* C10H20O3S2 [P-1]: r2SCAN+rVV10 shifted to the HSE06 gap long-wavelength limit of the optical refractive index n$_∞$ 1.66, ε$_∞$ 2.77, 589 nm refractive index 1.68, long-wavelength refractive-index anisotropy 0.078, birefringence at 589 nm 0.082, Abbe number (ν$_d$) 51
* V$_2$Se [P4/nmm, no. 129], [001] axis strained uniaxially by +0.8%: PBEsol+DMFT highest long-lived on-site d-electron moment in the paramagnetic (PM) phase 0.282 μ_B, largest instantaneous d-shell moment m$_{inst}$ 1.906 μ_B, mass enhancement m*/m 1.313
* beta-manganese(II) sulfide: r²SCAN ΔE$_f$ -1.12 eV atom⁻¹; vs experiment: formation enthalpy -47.6 kcal/mol (β, sphalerite, 298 K)
* InPt$_2$Sb [P$\bar{6}$m2, no. 187]: r²SCAN abs(C$_Q$) for Sb 23.3 MHz, highest NQR transition frequency for Sb 6.99 MHz
* Ag$_2$LaTeO$_6$ [P2$_1$/c, no. 14]: r²SCAN EFG V$_{zz}$ (Te) 6.01 ×10²¹ V/m², quadrupole asymmetry parameter for tellurium 0.41
* GaPoBr [P21/c], self-trapped electron: r2SCAN+rVV10 (remark: no self-trapped carrier was found) stabilisation energy of the self-trapped state 0.00 eV
* molybdenite (molybdenum disulphide) [P6$_3$/mmc, no. 194], Mo$_{S}$: HSE06 (remark: The perfect crystal gains by a distortion that a defect or a carrier set off in another calculation, so it is probably unstable at 0 K, and these numbers are for the undistorted form) (+1/0) level relative to the valence band maximum 0.39 eV, (+1/0) level's depth below the conduction band minimum 0.95 eV
* AlGaTe$_3$ [Cc, no. 9]: r2SCAN and r2SCAN+rVV10 ε$_∞$ 8.62, ionic dielectric constant ε$_{ion}$ 3.03, refr. index 2.94, birefringence magnitude 0.130, normal-incidence reflectivity from ε$_∞$ 0.242, electronic polarizability volume 26.9 Å³ per formula unit
* trigonal Si$_3$N$_4$(10$\bar{1}$0)/Fe(110) stack: r2SCAN+rVV10 (remark: this method missed its lab check) total (electronic + ionic) dielectric constant of the film's bulk phase along the interface normal 7.84, bulk ε$_∞$,zz of the film material (z along the film normal) 4.07
* In$_2$PAs [Pmn2$_1$, no. 31]: rev-vdW-DF2 calculated VBM–CBM gap 0.00 eV
* ScSnF7 [P21]: r²SCAN (remark: signs depend on the cell's orientation) r12 (electronic contribution) 0.05 pm/V, r22 (electronic contribution) 0.05 pm/V, r32 (electronic contribution) 0.03 pm/V, r61 (electronic contribution) 0.05 pm/V, r52 (electronic contribution) 0.03 pm/V, r43 (electronic contribution) 0.03 pm/V
* VO2 [C2/m]: r2SCAN+U √⟨u²⟩ per Cartesian component for V at 0 K 0.037 angstrom, √⟨u²⟩ per Cartesian component for O at 0 K 0.055 angstrom